DFT results

| Formula | Symmetry | Functional | Result |
|---|---|---|---|
| Ti3SCl7 | P3 | hybrid DFT (HSE06) | highest Ti on-site moment magnitude within atom-centered spheres 0.81 μ_B |
| CrSnO(BO3) | Pnma | hybrid DFT (HSE06) | highest Cr on-site moment magnitude within atom-centered spheres 2.42 μ_B |